First-principles data

Compound & Symmetry & Method & Computed VBM–CBM gap [eV] \\
\hline
HfSnO$_{4}$ & Cmmm & DD-RSH-CAM with spin-orbit coupling & 5.41 \\